tetragonal B₂AsP (#122); r2SCAN+rVV10; conventional cell volume: 201.1 Å³; number of formula units Z: 4
WMoO5 (P-1); r2SCAN+rVV10; conventional cell volume (70 atoms): 819.7 Å³; volume per atom: 11.71 Å³
rhombohedral Cd₂SeTe (#160); PBE; cell volume (hexagonal axes): 392.3 Å³; number of formula units Z: 3
Mn3FeO4 (C2/m); r2SCAN+U; conventional cell volume: 172.6 Å³; number of formula units Z: 2; volume per atom: 10.79 Å³
PbSnSSe (P21/m); r2SCAN; unit cell volume (Z = 2): 219.8 Å³
In2SnSe3 (P-3m1); r2SCAN; unit cell volume (6 atoms): 155.3 Å³; volume per atom: 25.89 Å³
trigonal KLaSnF₆ (#143); PET-MAD-S 1.6 (machine-learned potential); unit cell volume: 140.6 Å³; number of atoms in the cell: 9
monoclinic Sr₃NiCu₃ (#12); r2SCAN; conventional cell volume: 697.8 Å³; number of formula units Z: 4
B3N2P (Imm2); MACE-MPA-0 (machine-learned potential); unit cell volume (12 atoms): 96.94 Å³
triclinic PN₂Br₅ (#1); SCAN+rVV10; unit cell volume (Z = 1): 242.4 Å³; volume per atom: 30.31 Å³
monoclinic ZrTi₃Si₂Ge₂ (#6); PBEsol; unit cell volume: 126.4 Å³; number of formula units Z: 1
ZrSiS (P4/nmm); LDA; unit cell volume: 97.62 Å³; number of atoms in the cell: 6
4H-zinc(II) sulfide (#186); Stillinger-Weber (force field); unit cell volume (Z = 4): 157.9 Å³
Ta3TiVC5 (I4mm); PBEsol; volume of the conventional unit cell (20 atoms): 207.8 Å³; volume per atom: 10.39 Å³
cubic palladium monoselenide (#216); SevenNet-l3i5 (machine-learned potential); volume of the conventional unit cell: 182.7 Å³; number of atoms in the cell: 8
orthorhombic AlBNP (#25); HSE06; cell volume V (Z = 1): 44.18 Å³
Hf2GaN (R3m); PBEsol; unit cell volume (hexagonal axes): 182.0 Å³; number of formula units Z: 3
HfZrN2 (P4/mmm); PET-OMAD-S (machine-learned potential); unit-cell volume (4 atoms): 46.26 Å³
Bi5Ti2O12 (C2/m); r2SCAN; unit-cell volume (38 atoms): 534.3 Å³; volume per atom: 14.06 Å³
trigonal ordered Si₀.₅Ge₀.₅ (#156); GFN1-xTB (tight binding); conventional cell volume (6 atoms): 138.2 Å³; volume per atom: 23.04 Å³
orthorhombic Ge₃Si₅ (#35); AM05; conventional cell volume: 338.1 Å³; number of formula units Z: 2
monoclinic NS₃F (#7); r2SCAN+D3(BJ); unit cell volume: 195.0 Å³; number of formula units Z: 2
NdPuZn2Sb2O2 (P4mm); r2SCAN; cell volume V: 165.2 Å³; number of atoms in the cell: 8
Y6P5As (C2/m); r2SCAN; volume of the conventional unit cell (Z = 2): 557.7 Å³
monoclinic Cs₂Cu₂ZrTe₄ (#5); PET-OMAD-S (machine-learned potential); volume of the conventional unit cell (36 atoms): 1178 Å³
trigonal Ga₂NP (#156); MACE-MPA-0 (machine-learned potential); unit cell volume (Z = 1): 64.39 Å³; volume per atom: 16.10 Å³
triclinic Fe₄PdNi₇ (#2); r2SCAN; conventional cell volume (12 atoms): 137.1 Å³
monoclinic MoMnSb₂ (#8); r2SCAN+rVV10; cell volume V (160 atoms): 3488 Å³
Mg3Mn2Ge2Te7 (P3m1); r2SCAN; unit-cell volume: 439.9 Å³; number of formula units Z: 1; volume per atom: 31.42 Å³
tetragonal Na₄PoS (#141); r2SCAN+rVV10; unit cell volume: 670.3 Å³; number of atoms in the cell: 24
rhombohedral SrCa₂Ag₂Al₇ (#166); r2SCAN; unit cell volume (hexagonal axes): 744.1 Å³; number of atoms in the cell: 36
rhombohedral Sc₃V₆C₈ (#167); r2SCAN; conventional cell volume (hexagonal axes, Z = 6): 1115 Å³; volume per atom: 10.93 Å³